DFT results

1. Sc2S2ICl [Pmm2]: r2SCAN+rVV10 average QTAIM atomic volume of Sc 10.2 Å^3, average QTAIM atomic volume of S 28.9 Å^3, average QTAIM atomic volume of I 46.7 Å^3, average QTAIM atomic volume of Cl 32.1 Å^3